DFT results

With r²SCAN, we obtain for CaY2Ru (P4/mmm) a unit-cell volume (4 atoms) of 114.4 Å³.